Simulation summary

Within r2SCAN+rVV10, Ag (111) deposited on KBr (110) (remark: this method failed a lab check: a work of adhesion's change between two substrates) is found to have a work of separation of 0.420 J/m², a work of adhesion (at most twice the metal's surface energy) of 0.418 J/m² and a contact angle of 131 degrees. cubic HoTe (100)/hexagonal C (0001) was studied in r2SCAN+rVV10, where its work of separation equals 0.50 J/m², its shortest distance across equals 2.52 Å and its contact potential equals -0.93 eV. orthorhombic Nb5B6 (010)/PbFCl-type LaSF (001) was studied in r2SCAN+rVV10 (remark: this method failed a lab check: work of separation), where its work of separation equals 2.01 J/m². Within r2SCAN+rVV10, TaN (10-10) (P-62m)/cubic ScAl3 (111) is found to have a work of separation of 4.07 J/m², a shortest distance across of 1.98 Å and a contact potential of 0.35 eV. Fmmm Cs2P3(001) on P2/c ZnWO4(010) was studied in r2SCAN+rVV10, where its work of separation equals 0.30 J/m², its shortest distance across equals 3.12 Å and its interface dipole equals -2.78 eV. Within r2SCAN+rVV10, hexagonal Dy (10-10)/CsCl-type TlCl (100) (remark: this method failed a lab check: work of separation) is found to have a work of separation of 1.61 J/m². Within r2SCAN+rVV10, trigonal Tm2O2S (0001)/rhombohedral Al2O3 (0001) is found to have a work of separation of 1.34 J/m², a shortest distance across of 1.80 Å and an interface dipole of 1.50 eV. Within r2SCAN+rVV10, cubic SrSe (100)/orthorhombic GeAsSe (001) is found to have a work of separation of 0.315 J/m², a shortest distance across of 3.35 Å and an interface dipole of -0.402 eV.